First-principles data

r2SCAN+rVV10 gives barium lead chloride (Ba3PbCl8) in Pm-3m a formation energy of -2.61 eV/atom. r²SCAN gives A15 Nb3Si in Pm-3n a formation energy of -0.41 eV/atom. r2SCAN+rVV10 predicts that germanium diiodide in Pnma has a formation energy of -0.28 eV/atom. Experimentally, GeI2 (P-3m1) has a formation enthalpy of -0.30403 eV/atom (298 K). r2SCAN+rVV10 predicts that barium silver selenide (BaAg2Se2) in I41/amd has a formation energy of -0.99 eV/atom. r2SCAN+D4 predicts that mercury aluminum bromide (Hg2AlBr4) in P-1 has a formation energy of -0.88 eV/atom. r2SCAN+D4 predicts that Ge2H3Br2 in R3 has a formation energy of -0.17 eV/atom. r²SCAN gives half-Heusler TiPtSn in F-43m (without spin polarization) a formation energy of -0.94 eV/atom. SevenNet-0 (machine-learned potential) predicts that lithium barium arsenide (LiBaAs) in P-6m2 has a formation energy of -0.99 eV/atom. r²SCAN gives thallium bismuth copper selenide (TlBi2CuSe4) in R3m a formation energy of -0.40 eV/atom. r2SCAN+U predicts that sodium chromium chloride (NaCr2Cl6) in P1 has a formation energy of -1.46 eV/atom. r²SCAN gives indium titanium nitride (In2Ti5N4) in P-3m1 a formation energy of -1.43 eV/atom. r2SCAN+rVV10 predicts that BaGaGeH in P3m1 has a formation energy of -0.64 eV/atom. r2SCAN+rVV10 predicts that SnI3Cl3 in P-1 has a formation energy of -0.68 eV/atom. r²SCAN predicts that the La-Pt-Cu compound LaPtCu4 in F-43m has a formation energy of -0.31 eV/atom. PBEsol predicts that CaYPo2 in R-3m has a formation energy of -1.18 eV/atom. r²SCAN predicts that Hf2Ni3Ge4 in Cmce has a formation energy of -0.51 eV/atom. r2SCAN+rVV10 gives strontium magnesium arsenide (SrMg2As2) in P-3m1 a formation energy of -1.16 eV/atom. r²SCAN gives cesium zinc scandium telluride (CsZn3ScTe5) in R3m a formation energy of -0.92 eV/atom. r2SCAN+rVV10 predicts that InGeCl3 in R3m has a formation energy of -0.95 eV/atom. r2SCAN+U predicts that chromium fluoride (Cr3F7) in P21/m has a formation energy of -2.81 eV/atom. PET-OMAD-S (machine-learned potential) gives chalcopyrite Ga0.5Al0.5N a formation energy of -1.04 eV/atom. r2SCAN+D4 predicts that CuSiSe2Br in Pmn21 has a formation energy of -0.49 eV/atom. SevenNet-0 (machine-learned potential) predicts that the Mg-Y-Ga compound MgYGa in P-62m has a formation energy of -0.51 eV/atom. optB86b-vdW gives the Ti-Ag-Ga compound Ti2AgGa in I4/mmm a formation energy of -0.21 eV/atom. r2SCAN+rVV10 gives lead bismuth tantalum oxide (Pb2BiTaO6) in R-3 (remark: doubtful: it includes the strain energy of another functional's geometry) a formation energy of -2.01 eV/atom. PBEsol gives V2IrB2 in P4/mbm a formation energy of -0.69 eV/atom. r²SCAN gives the La-Y-Pd-Ag compound LaY2PdAg2 in P4/mmm a formation energy of -0.48 eV/atom. r2SCAN+U gives NdCu3FeTi3O12 in R-3 a formation energy of -2.44 eV/atom. LDA gives PdCo3Ni3AgIn4 in Pm (remark: doubtful: it includes the strain energy of another functional's geometry) a formation energy of 0.20 eV/atom. PBE gives dysprosium palladium antimonide (DyPdSb) in F-43m a formation energy of -1.12 eV/atom. r²SCAN gives SmMoO4Cl in C2/m a formation energy of -2.74 eV/atom. r2SCAN+rVV10 gives PbHgSb2Te4 in R-3m a formation energy of -0.17 eV/atom.